DFT results

Formula	Space group	Method	Result
Sr4N2HBr	R-3m, #166	DFT (PBEsol)	volume of the conventional unit cell (hexagonal axes) 517.1 Å³; number of formula units Z 3
Co3Ge2S2	R-3m, #166	MACE-MPA-0 (machine-learned potential)	conventional cell volume (hexagonal axes) 296.5 Å³; number of atoms in the cell 21; volume per atom 14.12 Å³